DFT results

compound	symmetry	functional	unit cell volume [Å³]	number of atoms in the cell	volume per atom [Å³]
hexagonal GdAuSb	P6₃/mmc	r2SCAN+rVV10	294.5	12	24.54